Calculated properties

TmCu₂In in Fm3̄m / r²SCAN / highest phonon energy 21 meV
MgTe in F-43m, holes / PBEsol on HSE06 bands + spin-orbit coupling / highest phonon energy 36 meV
CaAuIn2 in Cmcm / r²SCAN / highest phonon energy 23 meV
LaPdSb₂ in P4/nmm / r²SCAN / highest phonon energy 21 meV
CsCl-type HfRu / r²SCAN / highest phonon energy 28 meV
Ni₃PdSi₄ in P2₁/m / r²SCAN / highest phonon energy 52 meV
ordered Mg₀.₁₂₅Cd₀.₈₇₅Te in F4̄3m, n-type carriers / PBEsol on HSE06 bands + spin-orbit coupling / highest phonon energy 31 meV
La₂YO₃ in P3̄m1 / r²SCAN / highest phonon energy 49 meV
TaMoN in P4/nmm / r²SCAN / highest phonon energy 76 meV
YbPb in P4/mmm / PBEsol + spin-orbit coupling / highest phonon energy 14 meV
Sn2Se3 in P-3m1 / PBEsol + spin-orbit coupling / highest phonon energy 25 meV
TiTe₂ in R3̄m / r²SCAN / highest phonon energy 34 meV
HfPtAl in P6̄2m / r²SCAN / highest phonon energy 44 meV